Simulation summary

| crystal | space group | theory | remark | result |
|---|---|---|---|---|
| tetragonal KLi$_{2}$CuI$_{4}$ | I$\bar{4}$2m | r2SCAN+rVV10 | - | unit cell volume (Z = 2) 512.8 Å³; volume per atom 32.05 Å³ |
| hexagonal KMo$_{3}$Te$_{3}$ | P6$_{3}$/m | DFT-PBEsol | - | conventional cell volume (14 atoms) 363.7 Å³ |
| orthorhombic WCoPt | Imm2 | DFT-r2SCAN | - | unit cell volume 81.84 Å³; number of atoms in the cell 6 |
| tetragonal MgTaRh$_{2}$ | P4/mmm | optPBE-vdW | - | conventional cell volume (Z = 1) 63.72 Å³ |
| hexagonal MgYCu$_{2}$ | P6$_{3}$/mmc | DFT-PBEsol | - | cell volume V 144.7 Å³; number of formula units Z 2 |
| La8Rh3Pt2 | C2/m | DFT-r2SCAN | - | unit cell volume (26 atoms) 828.4 Å³; volume per atom 31.86 Å³ |
| orthorhombic Pb$_{3}$Ti$_{2}$O$_{7}$ | Cmc2$_{1}$ | r2SCAN+rVV10 | - | volume of the unit cell 652.8 Å³; number of atoms in the cell 48 |
| orthorhombic SiSn | Pmma | PET-OMAD-S (machine-learned potential) | - | conventional cell volume 106.6 Å³; number of formula units Z 2 |
| tetragonal Hf$_{2}$IrAg | P4/mmm | DFT-r2SCAN | doubtful | volume of the unit cell (4 atoms) 73.07 Å³ |
| trigonal NaLi$_{3}$Tl$_{2}$Bi$_{2}$ | P$\bar{3}$m1 | r2SCAN+rVV10 | - | cell volume V 383.7 Å³; number of formula units Z 2; volume per atom 23.98 Å³ |
| rhombohedral ZrAl$_{2}$B$_{6}$ | R$\bar{3}$m | DFT (LDA) | - | cell volume V (hexagonal axes) 242.7 Å³; number of formula units Z 3 |
| tetragonal Pb$_{4}$CdS$_{3}$Se$_{2}$ | I4/mmm | DFT-PBEsol | - | conventional cell volume (Z = 2) 517.9 Å³ |